r2SCAN run on Sc₂GeSi₂ [Pmmn, no. 59] finished: net magnetic moment μ = 0.0 μB/atom
r2SCAN run on K₂Bi₃F₁₁ [Cm, no. 8] finished: net magnetic moment μ = 0.0 μB/atom
GFN1-xTB (tight binding) run on Al₄P₂AsSb [R3m, no. 160] finished: lowest zone-center optical phonon frequency (negative if imaginary) = 14.32 cm^-1
r2SCAN run on Au₂Ga₂Sb [I4/mmm, no. 139] finished: mean imaginary relative permittivity ε″ due to interband transitions in the 800–2500 nm range = 54.0, average 700–1350 nm optical absorption per particle volume for a small spherical nanoparticle in water = 2.6 μm² per μm³, average 400–700 nm optical absorption per particle volume for a small spherical nanoparticle in water = 10.0 μm² per μm³